First-principles data

At the DFT (PBEsol) level, Al6PAs5 [R3] shows a cell volume V (hexagonal axes) of 809.4 Å³, a number of atoms in the cell of 36 and a volume per atom of 22.48 Å³.